DFT results

r²SCAN, harmonic run on Sc2InH2 (#139), element: In finished: root-mean-square displacement of In along one axis at 298 K by r2SCAN = 0.094 Å